Formula; Space group; System; Functional; Result
Co2 Fe6 Mn1; C2/m, No. 12; -; r²SCAN; "energy above the hull (EAH) 82 meV per atom; crystal binding energy relative to isolated atoms 4.57 eV atom⁻¹; total DOS at the Fermi energy 0.63 per eV per atom; bare electronic specific heat coefficient γ 13.41 mJ/(mol K²); mass per unit volume 7.97 g cm⁻³"
SrCoIn4; Pmma; -; r²SCAN; "energy above the hull (EAH) 81 meV per atom; crystal binding energy relative to isolated atoms 2.94 eV atom⁻¹; total DOS at the Fermi energy 0.28 per eV per atom; bare electronic specific heat coefficient γ 4.02 mJ/(mol K²); mass per unit volume 7.13 g cm⁻³"
Ag2 Pd1 Sn1; Amm2, No. 38; on the lattice of Ag2InSn; PBEsol+DMFT; electronic heat capacity coefficient 3.020 mJ/(mol K²)
Ir2 K3 O9 Zr1; P6_3/mmc, No. 194; -; r²SCAN; "C_V at 50 K 57 J/(mol K); C_V at 100 K 146 J/(mol K); C_V at 200 K 250 J/(mol K); C_V at 298 K 302 J/(mol K); C_V at 600 K 352 J/(mol K); C_V at 1000 K 366 J/(mol K)"
C7 Mo3 Si4; R3m, No. 160; at 7.5 GPa; PBEsol+DMFT; electronic heat capacity coefficient 11.76 mJ/(mol K²)
Ba1 Ca1 Ga3; Cmcm, No. 63; -; r²SCAN; "energy above the hull (EAH) 34 meV per atom; crystal binding energy relative to isolated atoms 3.05 eV atom⁻¹; total DOS at the Fermi energy 0.67 per eV per atom; bare electronic specific heat coefficient γ 7.90 mJ/(mol K²); mass per unit volume 4.57 g cm⁻³"
SbVS4; C2/m; sheet, 2 layers; PBEsol+DMFT; electronic heat capacity coefficient 31.188 mJ/(mol K²)
As1 Se2 Sn3; I4/mmm, No. 139; -; r2SCAN+rVV10; "energy above the hull (EAH) 52 meV per atom; crystal binding energy relative to isolated atoms 3.44 eV atom⁻¹; total DOS at the Fermi energy 0.30 per eV per atom; bare electronic specific heat coefficient γ 4.20 mJ/(mol K²); mass per unit volume 6.36 g cm⁻³; E_form (SOC) -0.290 eV atom⁻¹"